Na<sub>2</sub>O<sub>5</sub>Sn<sub>2</sub> (C2/m) by MACE-MPA-0 (machine-learned potential) → lowest zone-center optical phonon frequency (negative if imaginary) -75.89 cm-1
AuF<sub>2</sub> (Cmce), -2% uniaxial strain along [001] by vdW-DF2 (remark: doubtful: the differences between the cells may be largely numerical noise or rounding) → lowest zone-center optical phonon frequency (negative if imaginary) 71.25 cm-1
Mn<sub>3</sub>Pt<sub>2</sub> (P4/mmm), on the lattice of Mn3Ni2 by PET-OMat-S (machine-learned potential) (remark: doubtful: it relaxed to a cell whose proportions differ from the given one's by over 8%) → lowest zone-center optical phonon frequency (negative if imaginary) 61.59 cm-1
GaMoO4F (P4/nmm), at 4 GPa by DFT-PBEsol → lowest zone-center optical phonon frequency (negative if imaginary) -105.7 cm-1
α-OSn by DFT (LDA) → lowest zone-center optical phonon frequency (negative if imaginary) 122.1 cm-1
CdHgS<sub>3</sub>Zn (Cm) by DFT-r2SCAN → lowest zone-center optical phonon frequency (negative if imaginary) 33.12 cm-1, average κ<sub>L</sub> at 300 K 2.246 W/m-K, average lattice thermal conductivity of the isotopically pure crystal at 300 K 2.274 W/m-K
AgAsO<sub>3</sub> (R-3) by DFT-PBEsol → lowest zone-center optical phonon frequency (negative if imaginary) 78.61 cm-1, average κ<sub>L</sub> at 300 K 2.769 W/m-K, basal-plane (⊥ c) lattice thermal conductivity at T = 300 K 3.676 W/m-K, κ<sub>L</sub> along the c axis at 300 K 0.956 W/m-K, average lattice thermal conductivity of the isotopically pure crystal at 300 K 2.775 W/m-K
B<sub>2</sub>VW<sub>2</sub> (P4/mbm) by DFT-HSE06 → lowest zone-center optical phonon frequency (negative if imaginary) 113.6 cm-1
FInO (P2<sub>1</sub>/c) by DFT-r2SCAN → lowest zone-center optical phonon frequency (negative if imaginary) 67.20 cm-1, ε<sub>∞</sub> (isotropic average) 3.514, isotropically averaged refractive index n(λ → ∞) 1.875
Ga<sub>5</sub>P<sub>3</sub>Sb<sub>2</sub> (R3m), +1.6% uniaxial strain along [11-20], other dimensions held by DFT-r2SCAN → lowest zone-center optical phonon frequency (negative if imaginary) 39.26 cm-1
SeTeZn<sub>2</sub> (P3m1) by DFT-PBEsol → lowest zone-center optical phonon frequency (negative if imaginary) 41.39 cm-1, average κ<sub>L</sub> at 300 K 10.19 W/m-K, basal-plane (⊥ c) lattice thermal conductivity at T = 300 K 10.44 W/m-K, κ<sub>L</sub> along the c axis at 300 K 9.690 W/m-K, average lattice thermal conductivity of the isotopically pure crystal at 300 K 10.63 W/m-K
SScSe<sub>3</sub>TlZn (P1) by DFT-PBEsol → lowest zone-center optical phonon frequency (negative if imaginary) 51.90 cm-1
Cu<sub>2</sub>KNaSe<sub>2</sub> (P-3m1) by PET-OMat-S (machine-learned potential) → lowest zone-center optical phonon frequency (negative if imaginary) 45.43 cm-1
GaLiSe<sub>2</sub> (P-4m2) by PET-MAD-S 1.6+D3(BJ) (machine-learned potential) → lowest zone-center optical phonon frequency (negative if imaginary) 79.15 cm-1, average κ<sub>L</sub> at 300 K 18.67 W/m-K, basal-plane (⊥ c) lattice thermal conductivity at T = 300 K 22.66 W/m-K, κ<sub>L</sub> along the c axis at 300 K 10.70 W/m-K, average lattice thermal conductivity of the isotopically pure crystal at 300 K 19.72 W/m-K
Ca<sub>3</sub>NaZn<sub>2</sub> (P4mm), on the lattice of SrCa3Zn2 by DFT-r2SCAN → lowest zone-center optical phonon frequency (negative if imaginary) 43.05 cm-1
InLaMgSc (F-43m) by DFT-HSE06 → lowest zone-center optical phonon frequency (negative if imaginary) 124.9 cm-1
rock salt CZr, +3% biaxial strain in the (110) plane by DFT-r2SCAN → lowest zone-center optical phonon frequency (negative if imaginary) 326.5 cm-1
Cs2Cd2BrCl5 (Cm), on the lattice of Cs2Pb2BrCl5 by DFT-PBEsol → lowest zone-center optical phonon frequency (negative if imaginary) -33.67 cm-1, ε<sub>∞</sub> (isotropic average) 3.232, isotropically averaged refractive index n(λ → ∞) 1.798
InSbSe<sub>3</sub> (Cmc2<sub>1</sub>), +1.5% uniaxial strain along [100] by r2SCAN+D3(BJ) → lowest zone-center optical phonon frequency (negative if imaginary) 35.32 cm-1
Tl2Ga2S3Se (Cm) by rVV10 → lowest zone-center optical phonon frequency (negative if imaginary) 31.82 cm-1
C<sub>2</sub>NbTa<sub>2</sub>W (Pm) by DFT-PBEsol → lowest zone-center optical phonon frequency (negative if imaginary) 133.9 cm-1, λ<sub>e</sub>-ph 0.331, electronic MFP λ<sub>e</sub> (T = 300 K) 8.966 nm
AgInSn<sub>2</sub> (P4/mmm), +6.75% shear strain between [100] and [001] by HISS → lowest zone-center optical phonon frequency (negative if imaginary) 18.82 cm-1
BaO<sub>6</sub>PbS (P312) by MACE-MPA-0+D3(BJ) (machine-learned potential) → lowest zone-center optical phonon frequency (negative if imaginary) 53.59 cm-1
InGaS3 (Cmc21), -3% uniaxial strain along [100], other dimensions held by rVV10 → lowest zone-center optical phonon frequency (negative if imaginary) 40.51 cm-1
Sc3AuIn2 (P4/mmm) by DFT-PBEsol → lowest zone-center optical phonon frequency (negative if imaginary) 61.90 cm-1
Ga<sub>3</sub>InN<sub>3</sub>Sb (Pm) by DFT-r2SCAN → lowest zone-center optical phonon frequency (negative if imaginary) 68.11 cm-1
AlHf<sub>2</sub>N<sub>3</sub> (Immm), on the lattice of Hf2ZrN3 by DFT-PBEsol → lowest zone-center optical phonon frequency (negative if imaginary) 68.71 cm-1
Al<sub>2</sub>Se<sub>4</sub>Zn (I-42m), +2% biaxial strain in the (110) plane, other dimensions held by DFT-HSE06 → lowest zone-center optical phonon frequency (negative if imaginary) 91.21 cm-1
MgNa<sub>2</sub>Se<sub>4</sub>Sn (I-4) by DFT-r2SCAN → lowest zone-center optical phonon frequency (negative if imaginary) 55.88 cm-1, ε<sub>∞</sub> (isotropic average) 4.453, isotropically averaged refractive index n(λ → ∞) 2.110, birefringence (n<sub>e</sub> − n<sub>o</sub>) 0.022
B<sub>3</sub>In<sub>2</sub>N<sub>7</sub>Sb<sub>2</sub> (Imm2) by PET-OMat-S (machine-learned potential) → lowest zone-center optical phonon frequency (negative if imaginary) -34.48 cm-1
Cu<sub>5</sub>NiPt<sub>2</sub> (I4/mmm), +1% biaxial strain in the (100) plane by PET-OMAD-S (machine-learned potential) → lowest zone-center optical phonon frequency (negative if imaginary) 59.08 cm-1
PdTe (R-3m) by rVV10 → lowest zone-center optical phonon frequency (negative if imaginary) 75.25 cm-1